Simulation summary

Formula; Symmetry; Method; Remark; Result
orthorhombic BaPbSn2O6; Pmm2; MACE-MPA-0 (machine-learned potential); -; unit cell volume (10 atoms) 145.3 Å³
cubic Ir2VAl; Fm-3m; PBEsol; -; "unit cell volume (Z = 4) 218.7 Å³; volume per atom 13.67 Å³"
cubic Ni2PdSn; Fm-3m; r2SCAN; -; "volume of the conventional unit cell (16 atoms) 219.9 Å³; volume per atom 13.74 Å³"
triclinic ZrSe2Br2; P-1; r2SCAN+rVV10; -; volume of the conventional unit cell (10 atoms) 278.9 Å³
Nb6GaGe; Pm-3; PET-MAD-S 1.6 (machine-learned potential); -; "unit cell volume 138.2 Å³; number of atoms in the cell 8; volume per atom 17.28 Å³"
tetragonal ordered Hf0.5Ti0.5Rh3; P4/mmm; HISS+SOC; -; unit cell volume (8 atoms) 113.6 Å³
orthorhombic CuAgCd; Cmcm; PBE+D4; -; "cell volume V 405.0 Å³; number of atoms in the cell 24"
cubic TiCo2In; Fm-3m; r2SCAN; doubtful; "volume of the unit cell 221.5 Å³; number of atoms in the cell 16; volume per atom 13.84 Å³"
cubic Ti6NiAl; Pm-3; r2SCAN+rVV10; -; "cell volume V 124.6 Å³; number of formula units Z 1"
hexagonal Sc2InSe; P63/mmc; LDA; -; "unit cell volume 168.1 Å³; number of atoms in the cell 8"
orthorhombic Fr6Rb2Cu5Ag3; Fmmm; PBEsol; -; "cell volume (64 atoms) 2400 Å³; volume per atom 37.50 Å³"
orthorhombic LaPd2ZnHg; F222; MACE-MPA-0 (machine-learned potential); -; unit cell volume (Z = 4) 425.8 Å³